Simulation summary

YSc$_{2}$N$_{3}$ in P2$_{1}$/m
functional: LDA
conventional cell volume: 143.3 Å³
number of atoms in the cell: 12
volume per atom: 11.94 Å³

LaY5As6 in C2/m
functional: PET-MAD-S 1.6 (machine-learned potential)
cell volume (24 atoms): 610.7 Å³

Al$_{2}$PAs in P3m1
functional: PBE
unit cell volume: 88.85 Å³
number of atoms in the cell: 4
volume per atom: 22.21 Å³

Sc$_{4}$SbGaN$_{2}$ in P-6m2
functional: PBEsol
unit cell volume: 127.2 Å³
number of atoms in the cell: 8

Ti$_{4}$In$_{2}$CN in P-3m1
functional: r2SCAN
volume of the unit cell (Z = 1): 117.4 Å³

rhombohedral Sb2Se3 in R-3m
functional: r2SCAN+rVV10
volume of the unit cell (hexagonal axes, Z = 3): 407.6 Å³
volume per atom: 27.17 Å³

Co$_{2}$HfGe$_{2}$ in I4/mmm
functional: MS0
unit-cell volume: 138.5 Å³
number of atoms in the cell: 10

NaB$_{3}$O$_{5}$ (sodium triborate) in Pna2$_{1}$
functional: r2SCAN
cell volume (Z = 4): 349.9 Å³
volume per atom: 9.720 Å³

SnSi$_{5}$ in C222
functional: MACE-MPA-0 (machine-learned potential)
unit-cell volume (24 atoms): 546.5 Å³

InGa$_{3}$P$_{4}$ in P3m1
functional: PBEsol
cell volume: 171.0 Å³
number of formula units Z: 1

KBa$_{4}$V$_{3}$O$_{12}$ in Im-3m
functional: PBE+U
cell volume (40 atoms): 564.8 Å³

Co$_{3}$(PO$_{4}$)$_{2}$ (cobalt phosphate) in Cmce
functional: HSE06
unit-cell volume: 523.6 Å³
number of atoms in the cell: 52
volume per atom: 10.07 Å³

SrTm$_{2}$O$_{4}$ in Pnma
functional: r2SCAN
unit cell volume (28 atoms): 390.9 Å³

ZrGeN$_{2}$ in R-3m
functional: PBEsol
cell volume (hexagonal axes): 151.6 Å³
number of formula units Z: 3
volume per atom: 12.63 Å³

SnGe$_{6}$C in P3m1
functional: GFN1-xTB (tight binding)
volume of the unit cell (8 atoms): 178.4 Å³

IrPtZn4Si2 in P-6m2
functional: r2SCAN
unit cell volume (Z = 1): 118.6 Å³

YGe$_{3}$ in Cmcm
functional: r2SCAN+D3(BJ)-ATM
unit cell volume (16 atoms): 326.3 Å³
volume per atom: 20.39 Å³

SrMg$_{2}$InZn in I4mm
functional: LDA
cell volume (10 atoms): 243.0 Å³

FeSiO$_{3}$ (ferrous metasilicate) in C2/c
functional: r2SCAN+U
conventional cell volume (40 atoms): 430.8 Å³

CaAlInO$_{4}$ in P2$_{1}$/m
functional: MACE-MPA-0 (machine-learned potential)
conventional cell volume: 179.6 Å³
number of atoms in the cell: 14

Ta$_{6}$Au$_{5}$C$_{4}$ in P3m1
functional: r2SCAN
conventional cell volume: 216.4 Å³
number of atoms in the cell: 15

Rb$_{4}$Ac$_{3}$PuO$_{8}$ in R-3m
functional: r2SCAN
unit cell volume (hexagonal axes, 48 atoms): 991.7 Å³
volume per atom: 20.66 Å³

Pt$_{2}$InSn$_{2}$ in P6$_{3}$/mmc
functional: r2SCAN
cell volume: 214.9 Å³
number of atoms in the cell: 10

SrPuN$_{2}$ in P6$_{3}$/mmc
functional: r2SCAN
cell volume V (Z = 2): 131.7 Å³

Sc$_{2}$O$_{3}$ (scandium oxide) in R-3
functional: rigid-ion Morse (force field)
unit cell volume (hexagonal axes, 30 atoms): 371.1 Å³
volume per atom: 12.37 Å³

NaCl-type scandium monocarbide
functional: r2SCAN+D3(BJ)
cell volume: 101.2 Å³
number of formula units Z: 4

AlPSe3 in R3
functional: rVV10
unit-cell volume (hexagonal axes): 707.1 Å³
number of atoms in the cell: 30

CsCuTe$_{3}$ in C2/c
functional: r2SCAN+rVV10
cell volume: 699.6 Å³
number of formula units Z: 4

Co$_{6}$HfZr$_{2}$Si$_{6}$ in C2/m
functional: LDA
cell volume (30 atoms): 384.6 Å³
volume per atom: 12.82 Å³

Zr$_{2}$TeO$_{6}$ in P2$_{1}$/c
functional: r2SCAN
cell volume: 441.4 Å³
number of formula units Z: 4

Al3BS6 in P21
functional: r2SCAN
unit cell volume: 375.8 Å³
number of atoms in the cell: 20

ScZrSe3 in P-6c2
functional: r2SCAN
volume of the unit cell: 244.0 Å³
number of formula units Z: 2